Calculated properties

crystal  symmetry  method  remark  result
CsAlO2  Fd-3m  r²SCAN  -  volume of the conventional unit cell (32 atoms) 536.3 Å³
LaRh6Si4  P-6m2  r²SCAN  -  volume of the conventional unit cell (Z = 1) 162.4 Å³; volume per atom 14.76 Å³
Hf2AlSi2  Immm  PET-MAD-S 1.6 (machine-learned potential)  -  unit cell volume 164.9 Å³; number of formula units Z 2; volume per atom 16.49 Å³
Fe6PtNi  P4/mmm  EAM (force field)  doubtful: it relaxed to a cell whose proportions differ from the given one's by over 8%  cell volume (8 atoms) 92.24 Å³; volume per atom 11.53 Å³
gamma-Ni  -  GGA-PBE  -  volume of the conventional unit cell 43.45 Å³; number of atoms in the cell 4; volume per atom 10.86 Å³
Y8BiSb3Te4  R-3m  r2SCAN+rVV10  -  unit-cell volume (hexagonal axes, Z = 3) 1415 Å³
Pd3Ni3Ag2AuSn6  R3  r²SCAN  -  conventional cell volume (hexagonal axes, 45 atoms) 813.7 Å³
SrRu2GeAs  I4mm  LDA  -  cell volume V (Z = 2) 183.1 Å³
BaCaSn  Pnma  GGA-PBEsol  -  unit-cell volume 438.9 Å³; number of atoms in the cell 12; volume per atom 36.58 Å³
Ga3Al2As4Bi  R3m  GGA-PBE  -  unit cell volume (hexagonal axes) 762.5 Å³; number of formula units Z 3
PdV  Pm-3m  r2SCAN+rVV10  -  cell volume 29.61 Å³; number of formula units Z 1
Sn2NS  P4/mmm  PET-MAD-S 1.6 (machine-learned potential)  -  cell volume V (Z = 1) 76.48 Å³